Calculated properties

r²SCAN gives tetragonal Li4Ir3Au9 intermetallic (space group I4/mmm, #139) a cell volume (Z = 2) of 505.3 Å³ and a volume per atom of 15.79 Å³.

r²SCAN+U predicts that Ag2CrO2(PO4) (space group C2/m) has a cell volume (40 atoms) of 488.0 Å³.

vdW-DF2 predicts that InLaTe2 (space group R3m) has a cell volume (hexagonal axes, 12 atoms) of 513.7 Å³ and a volume per atom of 42.81 Å³.

TM predicts that monoclinic MoIrAu intermetallic (space group P21/m, #11) has a cell volume (6 atoms) of 91.86 Å³.